Compound & measured & Functional & Remark & Result \\
\hline
tetragonal CuInTe₂(110)/cubic CdSe(110) junction & - & r²SCAN+rVV10 with dielectric-dependent hybrid r²SCAN band edges & this method missed its lab check & conduction band lineup (CuInTe₂ measured from CdSe) 0.37 eV \\
cubic CdSe(110)/cubic ZnTe(110) junction & the interface of ZnTe with CdSe (zincblende): conduction band offset = 1.22 eV (in size, film, type II alignment, x-ray photoelectron spectroscopy) & r²SCAN+rVV10 with HSE06 band edges & - & conduction band lineup (CdSe measured from ZnTe) -1.46 eV \\
tetragonal CuAlSe₂(110)/cubic ZnS(110) junction & - & DFT-HSE06 & this method missed its lab check & conduction band lineup (CuAlSe₂ measured from ZnS) 0.06 eV \\
tetragonal CdSnP₂(101)/tetragonal AgAlSe₂(101) junction & - & r²SCAN+rVV10 with dielectric-dependent hybrid r²SCAN band edges & this method missed its lab check & conduction band lineup (CdSnP₂ measured from AgAlSe₂) -1.00 eV \\
cubic BaO(100)/SiC(100) (F4̄3m) junction & - & r²SCAN+rVV10 with HSE06 band edges & - & conduction band lineup (BaO measured from SiC) 2.06 eV \\
I-42d CuInTe2(110) on F-43m ZnTe(110) & - & r²SCAN+rVV10 with dielectric-dependent hybrid r²SCAN band edges & this method missed its lab check & conduction band lineup (CuInTe₂ measured from ZnTe) -0.92 eV \\
I-42d CuAlSe2(110) on F-43m BeTe(110) & - & r²SCAN+rVV10 with dielectric-dependent hybrid r²SCAN band edges & this method missed its lab check & conduction band lineup (CuAlSe₂ measured from BeTe) -0.56 eV \\
F-43m ZnTe(100) on F-43m GaSb(100), fit 2 & the interface of GaSb with ZnTe: conduction band offset = 1.25 eV (in size, crystalline ZnTe on GaSb(110), photoemission) & r²SCAN+rVV10 with dielectric-dependent hybrid r²SCAN band edges & this method missed its lab check & conduction band lineup (ZnTe measured from GaSb) 1.11 eV \\
cubic C(111)/trigonal CaZn₂P₂(0001) junction & - & r²SCAN+rVV10 with HSE06 band edges & - & conduction band lineup (C measured from CaZn₂P₂) 3.53 eV \\